{"formula": "cubic strontium nickel tungstate", "xc": "PET-OMat-S (machine-learned potential)", "conventional cell volume (Z = 4) [Å³]": 512.9, "volume per atom [Å³]": 12.82}
{"formula": "AlRb₃O₃", "sg": "C2/m, no. 12", "xc": "DFT (r2SCAN)", "conventional cell volume [Å³]": 545.2, "number of formula units Z": 4}
{"formula": "cristobalite-like germanium diselenide", "sg": "I-42d, no. 122", "xc": "DFT (LDA)", "remark": "doubtful: it relaxed to a cell whose proportions differ from the given one's by over 8%", "conventional cell volume (12 atoms) [Å³]": 300.8}
{"formula": "Al2PSb", "sg": "Pmn21", "xc": "PW91", "conventional cell volume [Å³]": 199.9, "number of formula units Z": 2}
{"formula": "BaCaAg2", "sg": "Pmma", "xc": "DFT (r2SCAN)", "conventional cell volume [Å³]": 253.6, "number of formula units Z": 2}
{"formula": "Ni₃S₈", "sg": "R-3, no. 148", "xc": "r²SCAN+rVV10", "conventional cell volume (hexagonal axes, 33 atoms) [Å³]": 526.0}
{"formula": "HfRhBi", "sg": "F-43m", "xc": "r²SCAN+rVV10", "conventional cell volume (Z = 4) [Å³]": 256.7}
{"formula": "AlMg₃P₃", "sg": "R3m, no. 160", "xc": "DFT (r2SCAN)", "conventional cell volume (hexagonal axes) [Å³]": 453.6, "number of formula units Z": 3, "volume per atom [Å³]": 21.60}
{"formula": "WV₂", "sg": "Fmmm, no. 69", "xc": "DFT (r2SCAN)", "conventional cell volume (12 atoms) [Å³]": 170.0}
{"formula": "ordered ZrPtGe₀.₅Sn₀.₅", "sg": "R3m, no. 160", "xc": "PET-OMAD-S (machine-learned potential)", "conventional cell volume (hexagonal axes, 18 atoms) [Å³]": 363.6}
{"formula": "RuCuAl2", "sg": "Cmme", "xc": "DFT (PBE)", "conventional cell volume [Å³]": 216.6, "number of atoms in the cell": 16, "volume per atom [Å³]": 13.53}
{"formula": "Cs2LiCoC6N6", "sg": "Fm-3m", "xc": "PET-OMat-S (machine-learned potential)", "conventional cell volume (Z = 4) [Å³]": 1190, "volume per atom [Å³]": 18.59}
{"formula": "Sn₂Si₃CGe₄", "sg": "R3m, no. 160", "xc": "GFN1-xTB (tight binding)", "conventional cell volume (hexagonal axes) [Å³]": 666.0, "number of formula units Z": 3}
{"formula": "orthorhombic barium cerate", "sg": "Pnma, no. 62", "xc": "DFT (r2SCAN)", "conventional cell volume (Z = 4) [Å³]": 343.0, "volume per atom [Å³]": 17.15}
{"formula": "GaIr₂Ca₂Ge", "sg": "P4mm, no. 99", "xc": "hybrid DFT (HSE06)", "conventional cell volume [Å³]": 124.6, "number of formula units Z": 1}
{"formula": "NiMn₃Ta₂", "sg": "R-3m, no. 166", "xc": "PET-OMat-S (machine-learned potential)", "conventional cell volume (hexagonal axes) [Å³]": 233.5, "number of atoms in the cell": 18}
{"formula": "WTiN", "sg": "Cm, no. 8", "xc": "DFT (PBEsol)", "conventional cell volume [Å³]": 213.4, "number of formula units Z": 6, "volume per atom [Å³]": 11.86}
{"formula": "Nb₂CuKS₄", "sg": "R3m, no. 160", "xc": "DFT (r2SCAN)", "conventional cell volume (hexagonal axes, 24 atoms) [Å³]": 437.3}
{"formula": "AlGa₄P₂N₃", "sg": "Cm, no. 8", "xc": "DFT (PBEsol)", "conventional cell volume (Z = 2) [Å³]": 286.4}
{"formula": "Ga₆PdRu₅", "sg": "Immm, no. 71", "xc": "DFT (r2SCAN)", "conventional cell volume (24 atoms) [Å³]": 325.9}
{"formula": "Nb4CoPtAl6", "sg": "P-3m1", "xc": "DFT (r2SCAN)", "conventional cell volume (Z = 1) [Å³]": 181.3}
{"formula": "Ga₂Al₂SbAs₃", "sg": "Cmm2, no. 35", "xc": "GFN1-xTB (tight binding)", "conventional cell volume [Å³]": 383.0, "number of formula units Z": 2, "volume per atom [Å³]": 23.94}
{"formula": "NaCoBeH6", "sg": "P3m1", "xc": "DFT (r2SCAN)", "conventional cell volume (9 atoms) [Å³]": 89.19, "volume per atom [Å³]": 9.910}
{"formula": "ordered In₀.₁₂₅Ga₀.₁₂₅Al₀.₇₅P₀.₅As₀.₅", "sg": "Imm2, no. 44", "xc": "hybrid DFT (HSE06)", "conventional cell volume (32 atoms) [Å³]": 711.7}
{"formula": "In₆Cu₃Co", "sg": "P3m1, no. 156", "xc": "DFT (r2SCAN)", "conventional cell volume [Å³]": 185.5, "number of atoms in the cell": 10}
{"formula": "zeta′-SnAu₅", "xc": "MACE-MPA-0 (machine-learned potential)", "conventional cell volume (hexagonal axes) [Å³]": 342.1, "number of atoms in the cell": 18, "volume per atom [Å³]": 19.01}
{"formula": "UO (uranium monoxide)", "sg": "Fm-3m, no. 225", "xc": "r²SCANh", "conventional cell volume [Å³]": 116.5, "number of atoms in the cell": 8}
{"formula": "PbNiO3", "sg": "R-3", "xc": "r²SCAN+U", "conventional cell volume (hexagonal axes, Z = 6) [Å³]": 360.3, "volume per atom [Å³]": 12.01}
{"formula": "BeSrRb₂H₆", "sg": "P-1, no. 2", "xc": "DFT (r2SCAN)", "conventional cell volume (Z = 6) [Å³]": 962.4}
{"formula": "HfZrN2", "sg": "P4/mmm", "xc": "RPBE", "conventional cell volume [Å³]": 48.40, "number of formula units Z": 1}
{"formula": "ThBaAs₂", "sg": "R-3m, no. 166", "xc": "DFT (r2SCAN)", "conventional cell volume (hexagonal axes) [Å³]": 384.5, "number of formula units Z": 3}
{"formula": "RuInSr₂O₆", "sg": "Cm, no. 8", "xc": "DFT (r2SCAN)", "conventional cell volume (60 atoms) [Å³]": 820.8}